Simulation summary

With MACE-MPA-0+D3(BJ) (machine-learned potential), we obtain for MgGa2GeN4 [Pmm2] a relative energy vs. I-42m ordering of 64.13 meV atom⁻¹. Calculations on rhombohedral Cl6Cu2InTl [R-3, rhombohedral] (at 2 GPa) with SCAN0 yield a theoretical minimum direct band gap of 4.193 eV. Calculations on tetragonal InRh3 [I4/mmm, tetragonal] with r2SCAN yield a Vzz(In) of -1.09 ×10²¹ V/m², an indium electric field gradient (EFG) asymmetry parameter of 0.00, an In quadrupolar coupling magnitude of 20.3 MHz and a highest In NQR frequency of 3.39 MHz. Calculations on rhombohedral Br3Sc [R-3, rhombohedral] (at 300 K) with r2SCAN+rVV10 yield a wavenumber below which modes carry 50% of the heat in a polycrystal with 100 nm grains of 41 cm^-1 and a wavenumber below which modes carry 90% of the heat in a polycrystal with 100 nm grains of 114 cm^-1.